First-principles data

Formula  Space group  Theory  Remark  Result
WP2  C2/m  GGA-PBE  -  unit-cell volume 178.5 Å³; number of formula units Z 4; volume per atom 14.87 Å³
Ga$_{8}$N$_{2}$AsP$_{3}$Sb$_{2}$  C2  PET-MAD-S 1.6 (machine-learned potential)  -  unit-cell volume (32 atoms) 624.2 Å³
Al$_{4}$OsRu$_{5}$Hf$_{2}$  P-3m1  r²SCAN  -  unit-cell volume 175.2 Å³; number of atoms in the cell 12; volume per atom 14.60 Å³
BaTh(BO3)2  R-3  GGA-PBEsol  -  unit-cell volume (hexagonal axes) 443.1 Å³; number of atoms in the cell 30; volume per atom 14.77 Å³
demicheleite-(I) (BiSI)  Pnma  r2SCAN+D4  -  unit-cell volume (12 atoms) 377.4 Å³
CoFe$_{3}$Ti$_{12}$  C2/m  MACE-MPA-0 (machine-learned potential)  -  unit-cell volume 473.2 Å³; number of atoms in the cell 32
Mg4SSe3  R3m  r2SCAN+D3(BJ)+SOC  -  unit-cell volume (hexagonal axes, 24 atoms) 598.7 Å³
DyTi2InGa3  Fmm2  PET-OMat-S (machine-learned potential)  -  unit-cell volume 528.8 Å³; number of formula units Z 4; volume per atom 18.88 Å³
Sr$_{4}$Mg$_{3}$CdCo$_{4}$P$_{8}$O$_{32}$  P1  r2SCAN+U  -  unit-cell volume 618.3 Å³; number of atoms in the cell 52
Rh$_{15}$FeO$_{24}$  Pc  r2SCAN+U  -  unit-cell volume 811.2 Å³; number of atoms in the cell 80; volume per atom 10.14 Å³
Hg$_{5}$SSe$_{3}$Te  R3m  r2SCAN+rVV10  -  unit-cell volume (hexagonal axes) 882.0 Å³; number of atoms in the cell 30
SnTlRbF$_{6}$  P3m1  GGA-PBEsol  -  unit-cell volume 150.6 Å³; number of formula units Z 1
AlCu  P4/mmm  GGA-PBE  -  unit-cell volume (2 atoms) 27.01 Å³
C22H2F10O2S3  P-1  rVV10  -  unit-cell volume (Z = 2) 970.9 Å³
rhombohedral perovskite CsGeBr$_{3}$  -  HSE06  -  unit-cell volume (hexagonal axes, 15 atoms) 568.0 Å³
CuPbAs  P-6m2  r²SCAN  -  unit-cell volume (Z = 1) 64.92 Å³; volume per atom 21.64 Å³
GaAgSiO$_{4}$  R3c  r²SCAN  -  unit-cell volume (hexagonal axes) 2351 Å³; number of formula units Z 18; volume per atom 18.66 Å³
SnLi$_{2}$MgSSe$_{3}$  Cm  GGA-PBEsol  -  unit-cell volume 387.6 Å³; number of atoms in the cell 16
beta-Ge$_{3}$N$_{4}$  -  GGA-PBEsol  -  unit-cell volume (Z = 2) 173.0 Å³; volume per atom 12.36 Å³
Pt$_{5}$Y  P6/mmm  GGA-PBEsol  -  unit-cell volume (Z = 1) 106.2 Å³; volume per atom 17.70 Å³
Cr$_{2}$SrAs$_{2}$  I4/mmm  r²SCAN  doubtful: it relaxed to a cell whose proportions differ from the given one's by over 8%  unit-cell volume 209.4 Å³; number of formula units Z 2
PdV$_{2}$  Fmmm  HSE06  -  unit-cell volume (12 atoms) 163.0 Å³; volume per atom 13.58 Å³
Sr$_{4}$Ga$_{2}$Ge$_{2}$BiAs  Pm  GGA-PBEsol  -  unit-cell volume (10 atoms) 303.5 Å³
MoRh2  P63/mmc  N12  -  unit-cell volume (Z = 2) 86.58 Å³; volume per atom 14.43 Å³